Computed values

Th3P4-type Pa3As4
functional: DFT-r2SCAN
volume of the conventional unit cell (Z = 4): 636.2 Å³

Ti4BN3 in Pm-3m
functional: PET-MAD-S 1.6 (machine-learned potential)
volume of the conventional unit cell: 79.64 Å³
number of atoms in the cell: 8

ScAlGe in #189
functional: PET-OMat-S (machine-learned potential)
volume of the conventional unit cell (9 atoms): 164.2 Å³
volume per atom: 18.24 Å³

Ti3TaCo4 in #166
functional: EAM (force field)
volume of the conventional unit cell (hexagonal axes): 338.9 Å³
number of atoms in the cell: 24
volume per atom: 14.12 Å³